Calculated properties

KSr3Cu4Cl12 [R32]
functional: r²SCAN+U+rVV10
energy above the ground-state hull: 131 meV/atom
Fermi-level density of states: 0.65 per eV per atom
band value of the electronic specific heat coefficient: 30.8 mJ/(mol K²)
crystal density: 2.68 g cm⁻³

Cs2TlTeSe [P2_1/m]
functional: r²SCAN+rVV10
energy above the ground-state hull: 29 meV/atom
cohesive energy E_c: 2.81 eV atom⁻¹
Fermi-level density of states: 0.13 per eV per atom
band value of the electronic specific heat coefficient: 1.60 mJ/(mol K²)
crystal density: 5.40 g cm⁻³
SOC-corrected formation energy: -0.982 eV atom⁻¹

Sr3PtZn3 [Imm2]
functional: a learned potential, harmonic, at constant volume, without any electrons' part, on a structure that the potential relaxed and DFT didn't
lattice specific heat C_v at 298 K (harmonic phonons, ML potential): 170.8 J/(mol K)

TaMoPt2 [I4/mmm]
functional: r2SCAN
energy above the ground-state hull: 77 meV/atom
cohesive energy E_c: 6.77 eV atom⁻¹
Fermi-level density of states: 0.68 per eV per atom
band value of the electronic specific heat coefficient: 6.40 mJ/(mol K²)
crystal density: 17.72 g cm⁻³
SOC-corrected formation energy: -0.534 eV atom⁻¹

Ag2SiS3 [P2_1/c]
functional: r2SCAN
heat capacity at constant volume (50 K): 53.4 J/(mol K)
heat capacity at constant volume (100 K): 85.8 J/(mol K)
heat capacity at constant volume (200 K): 118.8 J/(mol K)
heat capacity at constant volume (298 K): 132.6 J/(mol K)
heat capacity at constant volume (600 K): 144.6 J/(mol K)
heat capacity at constant volume (1000 K): 147.6 J/(mol K)

amorphous Ta87Te13 oxide
functional: r²SCAN+rVV10
remark: a learned potential made the glass
phonon entropy S_ph (T = 300 K): 2.51 k_B per atom
zero-point vibrational energy (ZPVE): 70.5 meV/atom

Rb6Au2S [Pnnm]
functional: r2SCAN
energy above the ground-state hull: 75 meV/atom
cohesive energy E_c: 2.07 eV atom⁻¹
Fermi-level density of states: 0.28 per eV per atom
band value of the electronic specific heat coefficient: 5.94 mJ/(mol K²)
crystal density: 3.09 g cm⁻³
SOC-corrected formation energy: -0.456 eV atom⁻¹

La4AgIn3 [P4/mmm]
functional: r2SCAN
energy above the ground-state hull: 21 meV/atom
cohesive energy E_c: 3.77 eV atom⁻¹
Fermi-level density of states: 0.71 per eV per atom
band value of the electronic specific heat coefficient: 13.44 mJ/(mol K²)
crystal density: 6.96 g cm⁻³

barium thiosilicate (Ba2SiS4) [P2_1/m]
functional: r²SCAN+rVV10
S_vib at 50 K: 30.8 J/(mol K)
S_vib at 100 K: 84.7 J/(mol K)
S_vib at 200 K: 168.7 J/(mol K)
S_vib at 298 K: 227.5 J/(mol K)
S_vib at 600 K: 342.3 J/(mol K)
S_vib at 1000 K: 429.8 J/(mol K)

SmCo2Ge2 [I4/mmm], (101) slab, t_film = 7.3 Å
functional: PBEsol+DMFT
γ_el: 15.190 mJ/(mol K²)

Fe2NiPt8 [C2/m]
functional: r2SCAN
energy above the ground-state hull: 54 meV/atom
cohesive energy E_c: 5.61 eV atom⁻¹
Fermi-level density of states: 0.71 per eV per atom
band value of the electronic specific heat coefficient: 18.4 mJ/(mol K²)
crystal density: 18.01 g cm⁻³
SOC-corrected formation energy: -0.191 eV atom⁻¹

MgNb3Se6 [P6322]
functional: r2SCAN
energy above the ground-state hull: 0.0 meV/atom
cohesive energy E_c: 4.76 eV atom⁻¹
Fermi-level density of states: 0.37 per eV per atom
band value of the electronic specific heat coefficient: 8.8 mJ/(mol K²)
crystal density: 6.00 g cm⁻³

Ti2RuFe2IrZn2 [P-4m2]
functional: PBEsol+DMFT
γ_el: 64.080 mJ/(mol K²)

FeIr6Cu [P4/mmm]
functional: PBEsol+DMFT
γ_el: 29.936 mJ/(mol K²)

marcasite-type osmium diantimonide (OsSb2)
functional: r2SCAN
lowest optical phonon frequency at Γ (imaginary shown as negative): 98.75 cm-1
mean linear thermal expansivity at room temperature: 6.124 ppm/K
heat-capacity-weighted average of the mode Grüneisen parameters at room temperature: 1.396
Cp (300 K): 71.70 J/(mol K)
entropy at 298.15 K: 102.39 J/(mol K)

MnCoRhGa [F-43m]
functional: r2SCAN
S_vib at 50 K: 6.8 J/(mol K)
S_vib at 100 K: 32.8 J/(mol K)
S_vib at 200 K: 83.2 J/(mol K)
S_vib at 298 K: 118.8 J/(mol K)
S_vib at 600 K: 185.6 J/(mol K)
S_vib at 1000 K: 236.0 J/(mol K)

Y2TeS [R3m]
functional: a learned potential, quasi-harmonic to first order, at constant pressure, without any electrons' part, on a structure that the potential relaxed and DFT didn't
heat capacity at constant pressure at 300 K by a learned potential: 94.4 J/(mol K)

CsCl-type potassium bromide (KBr)
functional: r²SCAN+rVV10
S_vib at 50 K: 16.8 J/(mol K)
S_vib at 100 K: 42.4 J/(mol K)
S_vib at 200 K: 74.2 J/(mol K)
S_vib at 298 K: 93.6 J/(mol K)
S_vib at 600 K: 128.2 J/(mol K)
S_vib at 1000 K: 153.6 J/(mol K)
observed: KBr (cubic, Fm-3m): standard entropy = 95.9 J/(mol K) (298 K)

alpha-V2O5 [Pmmn]
functional: r²SCAN+rVV10
S_vib at 50 K: 7.7 J/(mol K)
S_vib at 100 K: 30.1 J/(mol K)
S_vib at 200 K: 80.5 J/(mol K)
S_vib at 298 K: 124.6 J/(mol K)
S_vib at 600 K: 223.3 J/(mol K)
S_vib at 1000 K: 306.6 J/(mol K)
observed: standard entropy = 131 J/(mol K) (orthorhombic, 298 K)

RuTi [R-3m]
functional: PET-OMAD-S (machine-learned potential)
mean linear thermal expansivity at room temperature: 7.693 ppm/K
heat-capacity-weighted average of the mode Grüneisen parameters at room temperature: 1.772
Cp (300 K): 46.16 J/(mol K)
entropy at 298.15 K: 53.66 J/(mol K)

Ti5Co6Cu [Immm]
functional: PBEsol+DMFT
γ_el: 35.52 mJ/(mol K²)

C15 ZrCo2 [Fd-3m]
functional: r2SCAN
heat capacity at constant volume (50 K): 16.5 J/(mol K)
heat capacity at constant volume (100 K): 43.8 J/(mol K)
heat capacity at constant volume (200 K): 64.2 J/(mol K)
heat capacity at constant volume (298 K): 69.6 J/(mol K)
heat capacity at constant volume (600 K): 73.5 J/(mol K)
heat capacity at constant volume (1000 K): 74.4 J/(mol K)

Mg2Au2Zn [P4/mbm]
functional: r2SCAN
energy above the ground-state hull: 63 meV/atom
cohesive energy E_c: 2.78 eV atom⁻¹
Fermi-level density of states: 0.30 per eV per atom
band value of the electronic specific heat coefficient: 3.60 mJ/(mol K²)
crystal density: 9.21 g cm⁻³
SOC-corrected formation energy: -0.446 eV atom⁻¹

Hf3Mn2Ag [P4/mmm]
functional: PBEsol+DMFT
γ_el: 16.902 mJ/(mol K²)

Cu2ZrTeSeS [C2/m]
functional: r2SCAN
energy above the ground-state hull: 76 meV/atom
cohesive energy E_c: 4.34 eV atom⁻¹
Fermi-level density of states: 0.04 per eV per atom
band value of the electronic specific heat coefficient: 0.60 mJ/(mol K²)
crystal density: 5.96 g cm⁻³
SOC-corrected formation energy: -0.803 eV atom⁻¹

Ca2YPt [Amm2]
functional: r2SCAN
energy above the ground-state hull: 75 meV/atom
cohesive energy E_c: 4.11 eV atom⁻¹
Fermi-level density of states: 0.64 per eV per atom
band value of the electronic specific heat coefficient: 6.00 mJ/(mol K²)
crystal density: 4.68 g cm⁻³
SOC-corrected formation energy: -0.602 eV atom⁻¹

SrHfN2 [P4/nmm]
functional: r2SCAN
S_vib at 50 K: 9.6 J/(mol K)
S_vib at 100 K: 32.0 J/(mol K)
S_vib at 200 K: 71.2 J/(mol K)
S_vib at 298 K: 100.8 J/(mol K)
S_vib at 600 K: 162.8 J/(mol K)
S_vib at 1000 K: 211.6 J/(mol K)

Sc3Se4 [R-3m]
functional: r²SCAN+rVV10
energy above the ground-state hull: 105 meV/atom
cohesive energy E_c: 5.23 eV atom⁻¹
Fermi-level density of states: 0.29 per eV per atom
band value of the electronic specific heat coefficient: 4.83 mJ/(mol K²)
crystal density: 4.62 g cm⁻³

ThTiPt4Al2 [R-3m]
functional: r2SCAN
energy above the ground-state hull: 0.0 meV/atom
cohesive energy E_c: 6.24 eV atom⁻¹
Fermi-level density of states: 0.34 per eV per atom
band value of the electronic specific heat coefficient: 6.40 mJ/(mol K²)
crystal density: 13.08 g cm⁻³
SOC-corrected formation energy: -1.160 eV atom⁻¹

CaAu3BiF2 [P2_1/m]
functional: a learned potential, harmonic, on a structure that the potential relaxed and DFT didn't
MLIP ratio of the top to the bottom of the first phonon gap (1 if gapless): 1
zero-point vibrational energy (ZPVE) from a machine-learning interatomic potential: 29.4 meV/atom
vibrational entropy at 298 K by a learned potential: 272.3 J/(mol K)

Ba5AuI5 [C2/m]
functional: r²SCAN+rVV10
S_vib at 50 K: 168 J/(mol K)
S_vib at 100 K: 328 J/(mol K)
S_vib at 200 K: 509 J/(mol K)
S_vib at 298 K: 617 J/(mol K)
S_vib at 600 K: 807 J/(mol K)
S_vib at 1000 K: 947 J/(mol K)

NbZnGa [P4/nmm]
functional: r2SCAN
energy above the ground-state hull: 89 meV/atom
cohesive energy E_c: 3.84 eV atom⁻¹
Fermi-level density of states: 0.17 per eV per atom
band value of the electronic specific heat coefficient: 1.17 mJ/(mol K²)
crystal density: 8.13 g cm⁻³